DFT results

When Ca3Rh2Ge2 [Pbcm] is calculated with DFT (r2SCAN), the electric field gradient Vzz at Rh is -11.0 ×10²¹ V/m² and the electric field gradient asymmetry η at the rhodium nucleus is 0.63.
When AuNSr2Zn [No. 11] is calculated with DFT (r2SCAN), the electric field gradient Vzz at Zn is -15.3 ×10²¹ V/m², the electric field gradient asymmetry η at the zinc nucleus is 0.38, the Zn quadrupolar coupling constant CQ (absolute value) is 45.1 MHz, the highest Zn NQR frequency is 13.2 MHz, the electric field gradient Vzz at N is 2.23 ×10²¹ V/m² and the electric field gradient asymmetry η at the nitrogen nucleus is 0.11.
When BBe2FO3 [No. 167] is calculated with DFT (r2SCAN), the electric field gradient Vzz at F is 11.2 ×10²¹ V/m² and the electric field gradient asymmetry η at the fluorine nucleus is 0.00.
We ran DFT (r2SCAN) on AgAuO4Pd [No. 74] and found that its electric field gradient Vzz at Ag is 8.99 ×10²¹ V/m² and its electric field gradient asymmetry η at the silver nucleus is 0.29.
We ran DFT (r2SCAN) on trigonal F6GeK2 and found that its electric field gradient Vzz at K is 0.37 ×10²¹ V/m², its electric field gradient asymmetry η at the potassium nucleus is 0.00, its K quadrupolar coupling constant CQ (absolute value) is 0.541 MHz, its highest K NQR frequency is 0.270 MHz, its electric field gradient Vzz at Ge is 0.96 ×10²¹ V/m² and its electric field gradient asymmetry η at the germanium nucleus is 0.00.
We ran DFT (r2SCAN) on Al3Fe2Rh [No. 123] and found that its electric field gradient Vzz at Fe is 1.55 ×10²¹ V/m², its electric field gradient asymmetry η at the iron nucleus is 0.06, its electric field gradient Vzz at Rh is -5.05 ×10²¹ V/m² and its electric field gradient asymmetry η at the rhodium nucleus is 0.38.
We ran r2SCAN+rVV10 on K2EuGeSe5 [P21/c] and found that its electric field gradient Vzz at Eu is -7.41 ×10²¹ V/m², its electric field gradient asymmetry η at the europium nucleus is 0.53, its Eu quadrupolar coupling constant CQ (absolute value) is 162 MHz, its highest Eu NQR frequency is 46.3 MHz, its electric field gradient Vzz at Ge is 3.09 ×10²¹ V/m² and its electric field gradient asymmetry η at the germanium nucleus is 0.75.
We ran r2SCAN+rVV10 on MoTe6W2 [No. 156] and found that its electric field gradient Vzz at Mo is -7.00 ×10²¹ V/m², its electric field gradient asymmetry η at the molybdenum nucleus is 0.00, its Mo quadrupolar coupling constant CQ (absolute value) is 3.73 MHz and its highest Mo NQR frequency is 1.12 MHz.
We ran r2SCAN+rVV10 on CeCsS2 [No. 166] and found that its electric field gradient Vzz at Cs is -14.5 ×10²¹ V/m², its electric field gradient asymmetry η at the cesium nucleus is 0.00, its Cs quadrupolar coupling constant CQ (absolute value) is 1.20 MHz, its highest Cs NQR frequency is 0.258 MHz, its electric field gradient Vzz at S is 0.22 ×10²¹ V/m² and its electric field gradient asymmetry η at the sulfur nucleus is 0.00.
When ScSe3Ti [No. 12] is calculated with DFT (r2SCAN), the electric field gradient Vzz at Sc is 0.67 ×10²¹ V/m², the electric field gradient asymmetry η at the scandium nucleus is 0.09, the Sc quadrupolar coupling constant CQ (absolute value) is 3.54 MHz, the highest Sc NQR frequency is 0.758 MHz, the electric field gradient Vzz at Ti is -3.32 ×10²¹ V/m² and the electric field gradient asymmetry η at the titanium nucleus is 0.58.
When C10H10FNO3S [P-1] is calculated with r2SCAN+rVV10, the electric field gradient Vzz at N is -6.66 ×10²¹ V/m², the electric field gradient asymmetry η at the nitrogen nucleus is 0.38, the N quadrupolar coupling constant CQ (absolute value) is 3.29 MHz, the highest N NQR frequency is 2.79 MHz, the electric field gradient Vzz at S is -19.9 ×10²¹ V/m² and the electric field gradient asymmetry η at the sulfur nucleus is 0.39.
We ran DFT (r2SCAN) on Al2Sc9Zr [No. 123] and found that its electric field gradient Vzz at Zr is 2.35 ×10²¹ V/m², its electric field gradient asymmetry η at the zirconium nucleus is 0.00, its Zr quadrupolar coupling constant CQ (absolute value) is 10.0 MHz, its highest Zr NQR frequency is 3.00 MHz, its electric field gradient Vzz at Al is 0.55 ×10²¹ V/m² and its electric field gradient asymmetry η at the aluminum nucleus is 0.00.